Computed values

B20 PtAl [P213]; PBE+D3; cell volume V (8 atoms): 114.9 Å³